With r2SCAN+SOC, we obtain for orthorhombic Hf2TaAg in Ama2 (remark: doubtful: it includes the strain energy of another functional's geometry) a mixing energy relative to Ta3Ag and Hf3Ag in the Pm-3n structure of -13.50 meV per atom.